Computed values

MnCu3 (Pmmn) by DFT (r2SCAN) → total spin moment 4.06 μB per formula unit
Y11Ni4In9 (Cmmm) by DFT (r2SCAN) → total spin moment 0.00 μB per formula unit
tetragonal IrV₂O₇ (I4/mcm) by r²SCAN+rVV10 (remark: the magnetic order is undecided) → total spin moment 0.3 μB per formula unit
rhombohedral NiTh(BO₃)₂ (R-3) by r²SCAN+U (remark: the magnetic order is undecided) → total spin moment 0.00 μB per formula unit